Simulation summary

When HfFeSbO6 (P42nm) is calculated with r²SCAN+U, the principal component of the electric field gradient at the iron site is 2.52 ×10²¹ V/m², the asymmetry parameter η of the Fe EFG tensor is 0.14, the principal component of the electric field gradient at the hafnium site is 17.2 ×10²¹ V/m², the asymmetry parameter η of the Hf EFG tensor is 0.43, the Hf quadrupolar coupling magnitude is 1405 MHz and the highest nuclear quadrupole resonance frequency of hafnium is 295 MHz.
When SrMgIn4 (Immm) is calculated with r²SCAN, the principal component of the electric field gradient at the strontium site is 1.95 ×10²¹ V/m², the asymmetry parameter η of the Sr EFG tensor is 0.41, the Sr quadrupolar coupling magnitude is 14.4 MHz, the highest nuclear quadrupole resonance frequency of strontium is 2.36 MHz, the principal component of the electric field gradient at the magnesium site is 1.05 ×10²¹ V/m² and the asymmetry parameter η of the Mg EFG tensor is 1.